Computed values

- MgAg2In (Fm-3m): DFT (r2SCAN) highest phonon energy 27 meV
- ZrPtCu4 (F-43m): DFT (r2SCAN) highest phonon energy 43 meV
- Zn2TeSe (P-4m2), holes: PBEsol on HSE06 bands with spin–orbit coupling highest phonon energy 29 meV
- Hf4BN3 (Pm-3m): PBEsol with spin–orbit coupling highest phonon energy 86 meV
- NiZr2Si (P21/m): DFT (r2SCAN) highest phonon energy 44 meV
- AgCu4Zr (F-43m): DFT (r2SCAN) highest phonon energy 40 meV
- ZnCaGe (P-6m2): DFT (r2SCAN) highest phonon energy 31 meV
- Ca2SnO4 (Pbam), electrons: PBEsol on HSE06 bands highest phonon energy 81 meV
- GaCaN (P4/nmm): DFT (r2SCAN) highest phonon energy 91 meV
- Sc2SiS (Cmcm): DFT (r2SCAN) highest phonon energy 48 meV
- D023 hafnium trialuminide: PBEsol with spin–orbit coupling highest phonon energy 46 meV
- ZrSi2-type hafnium digermanide: PBEsol with spin–orbit coupling highest phonon energy 30 meV
- Cu3Au-type Cu3Pt: PBEsol with spin–orbit coupling highest phonon energy 32 meV
- Sn3NiBa (I4mm): DFT (r2SCAN) highest phonon energy 24 meV
- MgNi2Sn (Fm-3m): PBEsol with spin–orbit coupling highest phonon energy 37 meV
- Ni3N (nickel nitride) (P6322): DFT (r2SCAN) highest phonon energy 78 meV